At the r2SCAN+rVV10 level, double-layer Nb2PdS6 shows a normal stiffness per unit area of 65.4 GPa/nm, a shear-mode force constant per unit area of 25.8 GPa/nm and an interlayer distance between facing atomic planes of 2.25 Å.